r2SCAN+U predicts that Ba3 Mo1 Nb2 O9 (P-3m1) has a net magnetic moment μ of 0.1 μB/atom.
r²SCAN gives La1 P3 Rh5 (Cmcm) a Drude plasma frequency of 2.29 eV, an RMS Fermi velocity of 2.70 ×10⁵ m/s, a product of resistivity and mean free path of 26.9 ×10⁻¹⁶ Ω m², a ħω_p,min of 1.29 eV, a largest intraband plasma frequency of 2.77 eV and a product of resistivity and electron mean free path along the most favourable axis of 18.8 ×10⁻¹⁶ Ω m².
MACE-MPA-0 (machine-learned potential) gives Cu2 O4 Sc1 (I4_1/a) a bulk modulus K of 168 GPa.
r2SCAN+D3(BJ) gives Bi3 Sc1 Se6 (R3m) a lowest optical phonon frequency at Γ (imaginary shown as negative) of 16.17 cm^-1.
r²SCAN predicts that TbNi2B2 (C2/c) has an absorptive part of the interband relative permittivity at 3 eV of 11 and an absorptive part of the interband relative permittivity at 5 eV of 6.6.
r²SCAN gives the (2-1-13) surface of HfGeBr6 (R3) an E_surf of 0.1 J/m^2.
r2SCAN + SOC gives Mo1 Te4 W1 (Cmm2) (remark: The undoped crystal's own electrons and holes change the coefficient by 10 μV/K or more up to 10¹⁹ per cm³ at 900 K, and the second set's often at heavier doping and lower temperature too. Those values hang on the gap, and on giving electrons and holes the same relaxation time. r2SCAN usually makes a gap too narrow. HSE06 gives these bands a gap of 1.07 eV) a 600 K intrinsic carrier concentration of 3.6e+16 cm^-3 and a 900 K intrinsic carrier concentration of 1.3e+18 cm^-3.
r²SCAN predicts that In2SnS4 (Fd-3m) has a ρ of 4.40 g cm⁻³, an energy above the convex hull of competing phases of 106 meV/atom and an E_coh of 3.42 eV per atom. Measurements on In11Sn5.5S22 (alloy) find a density of 4.98 g/cm³ (single crystal, experimental density).
GGA-PBEsol gives a sheet of As5P (remark: doubtful) an electron affinity of 3.8 eV.
r2SCAN+rVV10 gives Al1 In1 Se4 Zn1 (I-4) a m_e* of 0.20 m₀.
r²SCAN gives Au1 Ra2 (Pnnm) a ρλ product along the least favorable axis of 48.5 ×10⁻¹⁶ Ω m².
r²SCAN gives Al1 Cu1 Hf1 (P-6m2) an electron occupation of the 5d subshell per hafnium atom of 3.2, a centroid of the occupied Hf 5d PDOS (E_F = 0) of -2.14 eV, an electron occupation of the 3d subshell per copper atom of 9.6, a centroid of the occupied Cu 3d PDOS (E_F = 0) of -3.43 eV, an electron occupation of the 3p subshell per aluminum atom of 2.6 and a centroid of the occupied Al 3p PDOS (E_F = 0) of -2.74 eV.
r2SCAN+U predicts that pyrochlore Lu2Mn2O7 has an electron density-of-states effective mass of 1.0 m₀, an effective density of states in the conduction band at 300 K of 2.5e+19 cm^-3, an energy offset of the next same-spin conduction band of 0.00 eV, an E_CBM(opposite spin) − E_CBM of 1.22 eV, an effective mass of a hole (m*_h) of 1.6 m₀ and a hole density-of-states effective mass of 4.4 m₀.
r²SCAN gives NaCl-type dysprosium phosphide a Drude plasma frequency of 2.04 eV, an RMS Fermi velocity of 6.66 ×10⁵ m/s and a product of resistivity and mean free path of 81.0 ×10⁻¹⁶ Ω m².
r²SCAN predicts that PbFCl-type terbium oxychloride (600 K) has a median mean free path of heat-carrying phonons of 3.9 nm, a median velocity of the phonons responsible for heat conduction of 2.6 km s⁻¹ and a median phonon scattering time for heat-carrying modes of 1.7 ps.
r²SCAN predicts that CdZnSbAs (P212121) has a ρ of 5.92 g cm⁻³ and an E_coh of 2.08 eV per atom.
r²SCAN gives Er1 Pm3 (10-10) (P6_3/mmc) an E_surf of 0.9 J/m^2.
r2SCAN+rVV10 gives Ag1 Ba2 Sb2 (C2/m) an absorptive part of the interband relative permittivity at 0.5 eV of 0.10, an absorptive part of the interband relative permittivity at 0.75 eV of 0.45, an absorptive part of the interband relative permittivity at 1 eV of 2.2, an absorptive part of the interband relative permittivity at 1.25 eV of 4.5, an absorptive part of the interband relative permittivity at 1.5 eV of 9.3 and an absorptive part of the interband relative permittivity at 2 eV of 15.
HSE predicts that Cd3 Cl1 H1 S3 (Pmn2_1) has a theoretical E_g^dir of 2.88 eV and a theoretical band-gap energy (incl. SOC) of 2.87 eV.
GAM gives B1 Pd3 Sr1 (Imma) a mean atomic volume of 19 A^3/atom.
r²SCAN predicts that Br1 La2 S5 Sb1 (Pnma) has a magnitude of C_Q(Br) of 12.5 MHz and a max. NQR freq. (Br) of 6.77 MHz.
r2SCAN+rVV10 predicts that calcium squarate (I4_1/amd) has a r2SCAN+rVV10 work of adhesion W_ad with Ag(111) of 0.43 J/m^2, a γ_int with Ag(111) (r²SCAN+rVV10) of 1.12 J/m^2 and an adhesion-to-cohesion ratio for contact with silver (111) at the r²SCAN-rVV10 level of 0.18.
r2SCAN + SOC gives CsYbI3 (Pnma) a r2SCAN band gap with spin-orbit coupling of 0.81 eV.
r2SCAN+rVV10, against HSE06's band edges gives an Ag-for-Cd substitution in Be1 Cd1 Te2 (Pna2_1) an E_A − E_V of 0.39 eV and a depth ΔE of the deepest defect level from the closer of E_c and E_v of 0.39 eV.
r2SCAN+rVV10 with HSE06 band edges gives P4/nmm Ta2Se(001) on R-3m RbHoS2(0001) (remark: this method failed a lab check: a barrier's change between two metals on one substrate; 4f levels left out) a Schottky barrier Φ_n of 2.88 eV and a Schottky barrier Φ_p of 0.275 eV.
HSE06 + SOC gives holes in SiSeS (Ima2) a thermopower S with 1e+18 carriers/cm³ at 600 K of 720 μV/K, a thermopower S with 1e+19 carriers/cm³ at 600 K of 522 μV/K, a thermopower S with 1e+20 carriers/cm³ at 600 K of 325 μV/K and a thermopower S with 1e+21 carriers/cm³ at 600 K of 136 μV/K.
r²SCAN predicts that Ca6 F2 I1 N3 (P-3m1) has a r2SCAN-calculated gap in the absence of spin-orbit effects of 2.22 eV.
r²SCAN predicts that Rb6Au2O (P21/c) has an average Rb Bader charge of 0.65 e, an average Au Bader charge of -1.14 e and an average O Bader charge of -1.49 e.
r2SCAN+rVV10 gives Ag1 As2 In3 Te2 (001) (P-4m2) a surface ionisation energy of 5.5 eV.
r²SCAN gives AlCmO3 (R-3c) an EFG tensor eigenvalue V_zz for Al of 0.21 ×10²¹ V/m², a η of the EFG at Al of 0.00, a magnitude of C_Q(Al) of 0.759 MHz, a max. NQR freq. (Al) of 0.228 MHz, an EFG tensor eigenvalue V_zz for O of 2.06 ×10²¹ V/m² and a η of the EFG at O of 0.64.
r2SCAN + SOC gives electrons in the conduction band of La2 O6 Sc1 Y1 (P2_1/c) a (PF/τ)_max (300 K) of 5.6 ×10¹⁰ W/(m K² s) and a (PF/τ)_max (600 K) of 12 ×10¹⁰ W/(m K² s).
r²SCAN gives Ba2RhSn6 (P-3m1) an optical absorption per unit volume of a small spherical particle in water between 400 and 700 nm of 15 μm²/μm³ and an optical absorption per unit volume of a small spherical particle in water between 700 and 1350 nm of 5.1 μm²/μm³.